| Formula | Symmetry | Theory | K0 [GPa] |
|---|---|---|---|
| W2Al3Ge | C2 | DFT (r2SCAN) | 182 |
| BaCuCrSe₃ | P2₁/m | DFT (r2SCAN) | 52 |
| C8H15AlN4O8P2 | P-1 | r²SCAN+rVV10 | 23 |
| Fe₃As | Cmcm | DFT (r2SCAN) | 125 |